Computed values

At the r²SCAN level, monoclinic Ag2 Au3 Ca2 (C2/m, monoclinic) (remark: metallic, and in good metals electrons carry most of the heat) shows a Pugh ratio (K/G) of 3.09, a longitudinal sound velocity of 3.28 km s⁻¹, a vt of 1.56 km s⁻¹, a vm of 1.75 km s⁻¹, a Debye temp. of 188 K and a minimum lattice thermal conductivity of 0.46 W/m-K.

According to r2SCAN+rVV10, a film of hcp Os(0001) on tetragonal K2HgO2(110) has a shortest interfacial contact distance of 1.86 angstrom and an interface dipole of 3.25 eV.

According to r2SCAN+rVV10, a film of cubic RuAl(100) on orthorhombic Sr2Ta2O7(010) has a shortest interfacial contact distance of 1.84 angstrom and an interface dipole of 0.0289 eV.

At the r2SCAN shifted to the HSE06 gap level, monoclinic F6 Sn2 Sr1 (C2/c, monoclinic) shows a n (E ∥ b, λ = 589 nm) of 1.74, a refractive index at 4° from [001] at a wavelength of 589 nm of 1.79 and a refractive index at 589 nm nearly normal to the bc plane of 1.85.

At the r²SCAN level, CaCe3Co4Si4 (P4mm) shows a calculated density of 6.05 g/cm³, an E_compound − E_competing phases of 34 meV atom⁻¹, a cohesive energy (E_coh) of 4.88 eV atom⁻¹ and a density of states at the Fermi level of 1.00 per eV per atom.

According to vdW-DF3-opt2, Ga5Al3N5P3 (P3m1) has an electronic density of states near the Fermi level (within about 0.4 eV) of 0.063 states/eV per atom.

According to HSE, La4AsN2Te2 (C2/m) has a calculated Eg of 0.79 eV.

According to band alignment in G0W0 (on r2SCAN's bands), a monoclinic B3 Ca4 Dy1 O10(0 1 0) slab (Cm, monoclinic) (atoms: as cut) (remark: from the mean of two faces 1.5 eV apart; 4f levels left out) has a surface G₀W₀ ionisation potential (IP) of 8.24 eV and a surface G0W0 electron affinity of 0.81 eV.

At the revTPSS level, trigonal Mo6 Ti1 V2 (P-31m, trigonal) shows a calculated density of 8.99 g/cm³ and a density of states at the Fermi level of 0.71 per eV per atom.

At the r2SCAN+rVV10 level, tetragonal Be1 Br4 Cd1 (P-42c, tetragonal) shows a hole effective mass in the ab plane of 4.5 mₑ and an effective mass of holes in the c direction of 2.9 mₑ.

At the r²SCAN level, an orthorhombic Cu2 Fe1 Gd1 Ni2(1 0 0) slab (Cmmm, orthorhombic) shows a workfunction of 3.85 eV.

According to r²SCAN, tetragonal Au5 Mg1 Zn1 (P4/mmm, tetragonal) has a calculated band-gap energy (incl. SOC) of 0.00 eV.

According to r²SCAN, the (0 0 1) surface plane of orthorhombic rubidium ruthenate(VI) (Rb2RuO4) (Pnma, orthorhombic) (terminated by Rb over 2 O, from the bulk band edges) has a CBM depth below vacuum of 2.14 eV.

At the r2SCAN+rVV10 level, ScGaI4 (C2/m) shows a volume of 37.1 Å3/atom.

At the r2SCAN with HSE06 band edges level, N on the W site (NW) in monoclinic N3 Sc1 W1 (P21/m, monoclinic) shows a transition level ε(0/−1) measured from the VBM of 0.86 eV and a transition level ε(0/−1) measured down from the CBM of 1.72 eV.

At the r²SCAN level, the (110) surface of MgY2Ag (P4/mmm) (10.4 Å film) shows a workfunction of 3.58 eV.